Crystal	Space group	Method	Result
Br3CdH4N	Pnma, #62	r2SCAN+rVV10	formation enthalpy -0.75 eV atom⁻¹
C13H21Cl2Ir	P-1	r2SCAN+rVV10	convex hull distance ΔE_hull 65 meV atom⁻¹; atomisation energy per atom 4.48 eV atom⁻¹; theoretical density 2.19 g/cm³; ΔH_f (incl. SOC) -0.173 eV atom⁻¹
monolayer MoSSe stacked on monolayer PtSeTe	-	r2SCAN+rVV10	interfacial binding energy (E_b) 15.9 meV/Å²; vertical distance between the layers 3.67 angstrom; interlayer dipole step 0.0506 eV
TlAlF4(001) on a B6As(10-11) substrate	-	r2SCAN+rVV10 with HSE06 band edges	valence band offset E_v(TlAlF4) − E_v(B6As) -0.75 eV; conduction band offset E_c(TlAlF4) − E_c(B6As) 1.13 eV